According to r2SCAN, a dilute Zr impurity in τ7-Al<sub>3</sub>Fe<sub>2</sub>Si<sub>3</sub> (remark: it replaces Al) has a ΔH<sub>sol</sub> at saturation of 1.27 eV and a ΔV on adding the solute of 5.0 Å³ per solute atom.